Computed values

We ran DFT-PBE on Rb5GaSe4 (space group P2_1/m) and found that its ρ is 3.43 g/cm^3, its decomposition energy (negative if stable) is 49 meV per atom and its cohesive energy per atom is 2.72 eV per atom.

We ran r2SCAN+rVV10 on Rb2Na2BaSb2 (space group R-3m) and found that its ρ is 3.83 g/cm^3 and its cohesive energy per atom is 2.43 eV per atom.

When Na2TiMo2O9 (space group P3c1) is calculated with DFT (r2SCAN), the ρ is 4.24 g/cm^3, the decomposition energy (negative if stable) is 70 meV per atom and the cohesive energy per atom is 5.49 eV per atom.

We ran DFT-PBE on AlPO4 (aluminium orthophosphate) (space group Imm2) and found that its ρ is 1.66 g/cm^3 and its cohesive energy per atom is 5.81 eV per atom. In the lab, AlPO4 (rhombohedral) shows a density of 2.56 g/cm³ (298 K).

We ran r2SCAN+rVV10 on Sb3Te2S (space group P-3m1) and found that its ρ is 5.97 g/cm^3, its decomposition energy (negative if stable) is 10 meV per atom, its cohesive energy per atom is 2.90 eV per atom and its DOS(E_F) is 0.00 per eV per atom.

We ran r2SCAN+rVV10 on TiSeI (space group P3m1) and found that its ρ is 5.31 g/cm^3, its decomposition energy (negative if stable) is 92 meV per atom, its cohesive energy per atom is 4.12 eV per atom and its DOS(E_F) is 0.53 per eV per atom.

We ran DFT (r2SCAN) on Li2ZnBO2(BO3) (space group Cmc2_1) and found that its ρ is 3.21 g/cm^3, its decomposition energy (negative if stable) is 36 meV per atom and its cohesive energy per atom is 5.46 eV per atom.

When Mn3Cl2 (space group P-3m1) is calculated with DFT (r2SCAN), the ρ is 3.86 g/cm^3, the decomposition energy (negative if stable) is 269 meV per atom, the cohesive energy per atom is 3.16 eV per atom and the DOS(E_F) is 0.28 per eV per atom.

When ThPaPt2 (space group P2_1/c) is calculated with DFT (r2SCAN), the ρ is 15.03 g/cm^3, the decomposition energy (negative if stable) is 26 meV per atom, the cohesive energy per atom is 7.03 eV per atom and the DOS(E_F) is 1.12 per eV per atom.

We ran DFT (r2SCAN) on La3Ag4Si4 (space group Immm) and found that its ρ is 6.60 g/cm^3, its decomposition energy (negative if stable) is 29 meV per atom, its cohesive energy per atom is 4.36 eV per atom and its DOS(E_F) is 0.42 per eV per atom.

When Co2ZrSe2I4 (space group P-3m1) is calculated with r2SCAN+rVV10, the ρ is 5.62 g/cm^3, the decomposition energy (negative if stable) is 53 meV per atom and the cohesive energy per atom is 3.69 eV per atom.

When 4H-SnSe2 (space group P63mc) is calculated with optB86b-vdW, the ρ is 5.85 g/cm^3 and the decomposition energy (negative if stable) is -19 meV per atom. When SnSe2 (trigonal, P-3m1) is measured, the density is 6.01 g/cm³.

We ran r2SCAN+U on Rb2LiCrF6 (space group Fm-3m) and found that its ρ is 4.20 g/cm^3.

We ran r2SCAN+rVV10 on K2Hg5Cl12 (space group F-43m) and found that its ρ is 3.90 g/cm^3, its decomposition energy (negative if stable) is 201 meV per atom and its cohesive energy per atom is 2.07 eV per atom.

When Rb2CS3 (space group Fmm2) is calculated with r2SCAN+rVV10, the ρ is 2.28 g/cm^3, the decomposition energy (negative if stable) is 139 meV per atom and the cohesive energy per atom is 3.77 eV per atom.

When La2Ga2Br (space group P6_3/mmc) is calculated with r2SCAN+rVV10, the ρ is 6.28 g/cm^3, the decomposition energy (negative if stable) is 8 meV per atom, the cohesive energy per atom is 4.41 eV per atom and the DOS(E_F) is 0.35 per eV per atom.

We ran DFT (r2SCAN) on L12 hafnium trialuminide (space group Pm-3m) and found that its ρ is 6.43 g/cm^3, its decomposition energy (negative if stable) is 30 meV per atom, its cohesive energy per atom is 4.69 eV per atom and its DOS(E_F) is 0.41 per eV per atom. When HfAl3 (I4/mmm) is measured, the density is 6.31 g/cm³ (X-ray).

When Cu2NiSiO5 (space group C2/m) is calculated with r2SCAN+U, the ρ is 4.82 g/cm^3 and the decomposition energy (negative if stable) is 38 meV per atom.

When Li3Sn (space group P63/mmc) is calculated with DFT (r2SCAN), the ρ is 2.84 g/cm^3, the decomposition energy (negative if stable) is 99 meV per atom, the cohesive energy per atom is 2.33 eV per atom and the DOS(E_F) is 0.47 per eV per atom.

When FeBeB (space group P-62m) is calculated with DFT (r2SCAN), the ρ is 5.50 g/cm^3, the cohesive energy per atom is 5.13 eV per atom and the DOS(E_F) is 0.174 per eV per atom.

When Lu2W3O12 (lutetium tungstate) (space group R32) is calculated with DFT (r2SCAN), the ρ is 5.14 g/cm^3, the decomposition energy (negative if stable) is 164 meV per atom and the cohesive energy per atom is 6.59 eV per atom.

When CsCu4Se3 (space group P4/mmm) is calculated with DFT (r2SCAN), the ρ is 6.14 g/cm^3, the decomposition energy (negative if stable) is 11 meV per atom, the cohesive energy per atom is 3.44 eV per atom and the DOS(E_F) is 0.45 per eV per atom.

When AlSbO4 (aluminium antimonate) (space group Cmmm) is calculated with DFT (r2SCAN), the ρ is 5.77 g/cm^3, the decomposition energy (negative if stable) is 7 meV per atom and the cohesive energy per atom is 5.22 eV per atom.

We ran DFT-PBEsol on TiNbC (space group P3m1) and found that its ρ is 6.401 g/cm^3, its mean nearest-neighbor separation is 2.134 Å, its unit-cell edge length a is 3.058 Å, its unit-cell parameter c is 4.895 Å and its mean distance d_avg of the 3 nearest atoms from the Ti site is 2.116 Å.